Computed values

When rhombohedral Eu₂TeI₂ [R3̄m] is calculated with r2SCAN+rVV10, the N_V (300 K) is 3e+20 cm⁻³, the ΔE to next VB (same spin) is 0.00 eV and the E_VBM − E_VBM(opposite spin) is 2.27 eV.

We ran DFT (r2SCAN) on tetragonal PuLaLi₂O₂Se₂ [P4mm] and found that its N_V (300 K) is 7.8e+20 cm⁻³, its ΔE to next VB (same spin) is 0.04 eV and its E_VBM − E_VBM(opposite spin) is 1.62 eV.

When monoclinic Cs₂PaU₂S₆ (cesium protactinium uranium sulfide) [C2/m] is calculated with r2SCAN+rVV10, the N_V (300 K) is 9.1e+20 cm⁻³, the ΔE to next VB (same spin) is 0.00 eV and the E_VBM − E_VBM(opposite spin) is 2.67 eV.

When triclinic CsNa₂WBr₈ (cesium sodium tungsten bromide) [P1̄] is calculated with r2SCAN+U+rVV10, the N_V (300 K) is 1.9e+20 cm⁻³, the ΔE to next VB (same spin) is 0.10 eV and the E_VBM − E_VBM(opposite spin) is 0.02 eV.

We ran r2SCAN+rVV10 on rhombohedral GaNpCl₄ (gallium neptunium chloride) [R3̄m] and found that its N_V (300 K) is 8e+19 cm⁻³, its ΔE to next VB (same spin) is 0.09 eV and its E_VBM − E_VBM(opposite spin) is 1.35 eV.

We ran r2SCAN+U on trigonal AgFeCr₂O₈ (silver iron chromium oxide) [P3̄m1] and found that its N_V (300 K) is 3e+21 cm⁻³, its ΔE to next VB (same spin) is 0.00 eV and its E_VBM − E_VBM(opposite spin) is 0.00 eV.

We ran r2SCAN+rVV10 on monoclinic C₁₂H₈CuN₄S₂ [C2/c] and found that its N_V (300 K) is 9.6e+20 cm⁻³, its ΔE to next VB (same spin) is 0.00 eV and its E_VBM − E_VBM(opposite spin) is 0.02 eV.

When RaPuBr6 [R-3] is calculated with r2SCAN+rVV10, the N_V (300 K) is 4e+20 cm⁻³, the ΔE to next VB (same spin) is 0.08 eV and the E_VBM − E_VBM(opposite spin) is 0.29 eV.

When triclinic C₁₈H₂₂CuN₄O₈S₂ [P1̄] is calculated with r2SCAN+rVV10, the N_V (300 K) is 4.9e+20 cm⁻³, the ΔE to next VB (same spin) is 1.27 eV and the E_VBM − E_VBM(opposite spin) is 1.09 eV.

We ran r2SCAN+U+rVV10 on triclinic nickel hexafluoroantimonate (NiSb₂F₁₂) [P1̄] and found that its N_V (300 K) is 2e+21 cm⁻³ and its ΔE to next VB (same spin) is 0.02 eV.

We ran r2SCAN+U on monoclinic MnUF₆·3H₂O [C2/c] and found that its N_V (300 K) is 9.7e+20 cm⁻³, its ΔE to next VB (same spin) is 0.00 eV and its E_VBM − E_VBM(opposite spin) is 2.68 eV.

When tetragonal Ce₃PN₅ [I4/mcm] is calculated with DFT (r2SCAN), the N_V (300 K) is 1.3e+21 cm⁻³, the ΔE to next VB (same spin) is 0.04 eV and the E_VBM − E_VBM(opposite spin) is 1.19 eV.

When triclinic K₃Ba₂WO₆ (potassium barium tungsten oxide) [P1̄] is calculated with r2SCAN+U, the N_V (300 K) is 9.8e+20 cm⁻³, the ΔE to next VB (same spin) is 2.16 eV and the E_VBM − E_VBM(opposite spin) is 2.19 eV.

We ran DFT (r2SCAN) on monoclinic Li₂MnTi₂S₆ (lithium manganese titanium sulfide) [C2/m] and found that its N_V (300 K) is 8.5e+19 cm⁻³, its ΔE to next VB (same spin) is 0.35 eV and its E_VBM − E_VBM(opposite spin) is 0.69 eV.

We ran r2SCAN+U+rVV10 on triclinic CsAg₂MoBr₈ (cesium silver molybdenum bromide) [P1̄] and found that its N_V (300 K) is 1.7e+20 cm⁻³, its ΔE to next VB (same spin) is 0.03 eV and its E_VBM − E_VBM(opposite spin) is 0.06 eV.

We ran r2SCAN+rVV10 on orthorhombic BaAuPuTe₃ (barium gold plutonium telluride) [Cmcm] and found that its N_V (300 K) is 7.5e+18 cm⁻³, its ΔE to next VB (same spin) is 0.23 eV and its E_VBM − E_VBM(opposite spin) is 0.45 eV.